compound & symmetry & theory & remark & result \\
\hline
CrMn2GaN & #123 & r2SCAN & - & shear modulus 73.0 GPa; Young's modulus 183 GPa; Poisson ratio 0.25; density 6.58 g/cm³; hydrostatic bulk modulus 122 GPa; universal anisotropy index 0.24 \\
Si0.53125Ge0.40625Sn0.0625/Si, strained to Si (001) & - & HSE06+SOC & - & electron barrier from the first layer into the second -0.127 eV; hole barrier from the first layer into the second 0.631 eV; calculated first layer's gap 0.619 eV; calculated second layer's gap 1.123 eV \\
Sr3Ni6Sb4As2 & #71 & r2SCAN & - & states at the Fermi level per eV per atom of its element (Sr 4d) 0.33; states at the Fermi level per eV per atom of its element (Ni 3d) 0.66; states at the Fermi level per eV per atom of its element (Sb 5s) 0.042; states at the Fermi level per eV per atom of its element (Sb 5p) 0.34; states at the Fermi level per eV per atom of its element (As 4s) 0.028; states at the Fermi level per eV per atom of its element (As 4p) 0.32 \\
a-Al0.65Ti0.19Hf0.16Ox & - & r2SCAN+rVV10 & a learned potential made the glass & harmonic heat capacity (500 K) 0.690 J/(g K); harmonic heat capacity (600 K) 0.723 J/(g K) \\
ZnCr2O4 (100) [Fd-3m]/BeO (10-10) [P63mc] interface & - & r2SCAN+rVV10 with HSE06 band edges & - & valence offset (film less substrate) 0.690 eV; conduction offset (film less substrate) -4.65 eV \\
CsMgP & #129 & MACE-MPA-0 (machine-learned potential) & - & bulk modulus 24 GPa \\
LiBrF6 & #12 & r2SCAN+rVV10 & - & layer thickness between outermost nuclei 2.55 Å; layer spacing in the crystal 4.21 Å; shortest contact between layers 2.90 Å \\
C13H14Cl2CoN2 & #11 & r2SCAN+rVV10 shifted to the HSE06 gap & - & refractive index at long wavelengths 1.71; electronic permittivity 2.91; refractive index at 589 nm 1.73; birefringence at long wavelengths 0.151; birefringence at 589 nm 0.160; Abbe number 35 \\